Calculated properties

InAl2C (P63/mmc), at 2 GPa; r²SCAN; change in volume -1.758 %
CsCu₂P (I4₁/amd, no. 141), under an applied pressure of 1 GPa; HSE; change in volume -2.088 %
In₇N₃Sb₂As₂ (P1, no. 1), under an applied pressure of 0.5 GPa; r²SCAN; change in volume -0.653 %
WMoSn (I4/mmm), at 4.5 GPa; r²SCAN; change in volume -2.400 %
layered LiMoO₂ (R3̄m, no. 166), under an applied pressure of 2 GPa; r²SCAN; change in volume -1.099 %
TiReS₄ (P3̄m1, no. 164), under an applied pressure of 4 GPa; rev-vdW-DF2; change in volume -7.626 %
COTe (R3m, no. 160), under an applied pressure of 2 GPa; HSE06+D3; change in volume -21.73 %
Ir₃Co₄Rh (P4mm, no. 99), under an applied pressure of 6 GPa; r²SCAN; change in volume -2.127 %